PBEsol, harmonic, at constant volume predicts that tetragonal TbMnN₂ [P4/mmm, no. 123] has a harmonic C_v(298 K) from PBEsol of 77.6 J/(mol K).

a learned potential, harmonic, on a structure that the potential relaxed and DFT didn't gives orthorhombic CsCaLaTe₃ [Cmcm, no. 63] (element: Cs) an ω_upper/ω_lower of the lowest phonon gap (MLIP, 1 if none) of 1.38, a vibrational zero-point energy calculated with a machine learning force field of 18.1 meV atom⁻¹, a harmonic lattice entropy at 298 K from ML force field phonons of 297.0 J/(mol K), a cesium phonon band centre from a machine-learned interatomic potential of 44 cm⁻¹ and a single-axis rms vibrational amplitude of cesium at 298 K with a machine learning interatomic potential of 0.217 angstrom.

GGA-PBEsol predicts that rocksalt ZrN (at 10 GPa) has an average linear CTE at room temperature of 5.043 ppm/K, a mode-averaged Grüneisen parameter at room temperature of 1.681, a C_P(T = 300 K) of 38.94 J/(mol K) and an entropy at 298.15 K of 35.62 J/(mol K). In experiments on ZrN (Fm-3m) at ambient pressure, the linear thermal expansion coefficient is 7.2 10⁻⁶/K (mean), the heat capacity is 9.65 cal/(mol K) (298.15 K, low-temperature calorimetry) and the standard entropy is 38.89 J/(mol K) (298 K).

GGA-PBEsol predicts that hexagonal-diamond Ge [P63/mmc] (at 3 GPa) has an entropy at 298.15 K of 31.86 J/(mol K). In experiments on Ge (diamond cubic, Fd-3m) at ambient pressure, the standard entropy is 7.432 cal/(mol K) (298.15 K).